Within PET-MAD-S 1.6 (machine-learned potential), Sr3LiPd3 (Cmcm) is found to have a cell volume of 705.9 Å³ and a number of formula units Z of 4. CdSnZn2Te4 (I-4, #82) was studied in r2SCAN, where its unit-cell volume (16 atoms) equals 545.0 Å³. Within r2SCAN, Rb2LiGaF6 (R-3m, #166) is found to have a unit cell volume (hexagonal axes, Z = 6) of 838.2 Å³. Within r2SCAN+rVV10, TiSn3Sb5 (P4/m) is found to have a unit cell volume (Z = 8) of 1920 Å³. Within HSE06+D3(BJ), SiGeS4 (I4_1/a, #88) is found to have a cell volume of 497.8 Å³ and a number of atoms in the cell of 24. Within r2SCAN0, Ba2YbTaO6 (Fm-3m) is found to have a unit cell volume (Z = 4) of 585.6 Å³. Within GFN1-xTB (tight binding), Ga4PAs2Sb (Pmm2, #25) is found to have a volume of the conventional unit cell of 197.9 Å³, a number of atoms in the cell of 8 and a volume per atom of 24.74 Å³. Within OFR2, Pt3Pd3Ge2Si (Amm2) is found to have a volume of the unit cell (18 atoms) of 265.2 Å³. SrZnBr4 (I4_1/a, #88) was studied in r2SCAN+rVV10, where its volume of the unit cell (Z = 4) equals 708.0 Å³. PbZn4Te3Se2 (C2/m, #12) was studied in HSE06, where its unit cell volume (20 atoms) equals 475.5 Å³. Within r2SCAN+D3, ZrNI (P4/nmm) is found to have a conventional cell volume of 132.2 Å³ and a number of formula units Z of 2. Be2SiO4 (R-3) was studied in B3LYP, where its unit cell volume (hexagonal axes) equals 1123 Å³, its number of formula units Z equals 18 and its volume per atom equals 8.910 Å³.